DFT results

formula, space group, functional, remark, result
Ca4Cl3FAt4, I-42m, rVV10, -, unit cell volume (24 atoms) 725.5 Å³
ordered In0.75Ga0.25Sb, I-42m, r2SCAN, -, unit cell volume (16 atoms) 536.4 Å³
In4AlP3Bi2, I-4m2, r2SCAN, -, unit cell volume (Z = 2) 584.3 Å³
Ni2IrZn6, P-3m1, r2SCAN, -, unit cell volume 115.5 Å³; number of atoms in the cell 9
K2HOBr, P21/m, r2SCAN+D3(BJ)-ATM, -, unit cell volume (Z = 2) 224.0 Å³; volume per atom 22.40 Å³
AuCuO, Cmme, PET-OMat-S (machine-learned potential), -, unit cell volume 185.7 Å³; number of atoms in the cell 12
MoO3, P63/m, r2SCAN+U, -, unit cell volume (24 atoms) 368.9 Å³
InAuO, Cmme, SevenNet-l3i5 (machine-learned potential), doubtful: it relaxed to a cell whose proportions differ from the given one's by over 8%, unit cell volume 231.0 Å³; number of formula units Z 4; volume per atom 19.25 Å³
Ti3Pt5, P2/m, SevenNet-0 (machine-learned potential), doubtful: it relaxed to a cell whose proportions differ from the given one's by over 8%, unit cell volume (8 atoms) 125.3 Å³
FePtNi4, P3m1, PET-OMat-S (machine-learned potential), -, unit cell volume (Z = 1) 72.17 Å³
B2 YIr, -, HSEsol, -, unit cell volume 38.60 Å³; number of formula units Z 1
Ni2PdCuSn4, P-3m1, r2SCAN, -, unit cell volume 144.9 Å³; number of atoms in the cell 8
rock-salt MgSe, Fm-3m, r2SCAN, -, unit cell volume (8 atoms) 163.1 Å³
Si2P2S, Cmc21, HSEsol, -, unit cell volume 392.0 Å³; number of atoms in the cell 20
Ni3PdAs4, P-3m1, r2SCAN, -, unit cell volume (8 atoms) 119.1 Å³
CaBi2, I41/amd, r2SCAN+rVV10, -, unit cell volume 734.9 Å³; number of formula units Z 8
Ba7Y3S2, Cmmm, MACE-MPA-0 (machine-learned potential), -, unit cell volume 1125 Å³; number of formula units Z 2
CdGeP2 chalcopyrite, -, r2SCAN, -, unit cell volume 359.2 Å³; number of atoms in the cell 16
Ga3AlAsSb3, Pmm2, PET-OMat-S (machine-learned potential), -, unit cell volume 226.6 Å³; number of formula units Z 1; volume per atom 28.32 Å³
SnOS, P-1, r2SCAN+rVV10, -, unit cell volume 428.6 Å³; number of atoms in the cell 24
LaPtP, P-6m2, PBEsol, -, unit cell volume 61.67 Å³; number of formula units Z 1; volume per atom 20.56 Å³
TaIrPtZn, I-4m2, PBEsol, -, unit cell volume (Z = 2) 118.2 Å³
ordered In0.5Al0.5P0.5Sb0.5, R3m, r2SCAN, -, unit cell volume (hexagonal axes) 329.8 Å³; number of atoms in the cell 12; volume per atom 27.49 Å³
Ru9Ir, P-6m2, PBEsol, -, unit cell volume (Z = 1) 133.9 Å³
BaZr5O11, P21/c, r2SCANh, -, unit cell volume 998.2 Å³; number of atoms in the cell 68
AgPt7, R-3m, PBEsol, -, unit cell volume (hexagonal axes) 363.9 Å³; number of formula units Z 3
Ta3Co5, Cmmm, PBEsol, -, unit cell volume (Z = 2) 203.8 Å³
Hf2SiN4, P-4m2, r2SCAN, -, unit cell volume 81.13 Å³; number of formula units Z 1
Hf4RhAu, P4/mmm, TM, -, unit cell volume (Z = 1) 114.7 Å³
La2IrGa, P21/m, r2SCAN, -, unit cell volume (Z = 2) 210.5 Å³
Ti2C, R-3m, r2SCAN, -, unit cell volume (hexagonal axes) 118.7 Å³; number of formula units Z 3; volume per atom 13.19 Å³
α-Zn2V2O7, -, PET-OMat-S (machine-learned potential), -, unit cell volume (44 atoms) 620.0 Å³